Computed values

With r2SCAN, harmonic, we obtain for BaRh3Ge2 (space group Imma) a ratio of the frequencies just above and just below the lowest phonon gap in r2SCAN (1 for a gapless spectrum) of 1.03, a DFT-r2SCAN zero point energy of 27.3 meV per atom and a r²SCAN-calculated S_vib at 298 K of 218.4 J/(mol K). Calculations on rhombohedral NF7C (space group R3m) with r2SCAN+rVV10, harmonic (remark: relaxed again to a c axis 13% shorter than its try's) yield a ratio of the frequencies just above and just below the lowest phonon gap in r2SCAN (1 for a gapless spectrum) of 4.27, a DFT-r2SCAN zero point energy of 85.6 meV per atom and a r²SCAN-calculated S_vib at 298 K of 255.6 J/(mol K).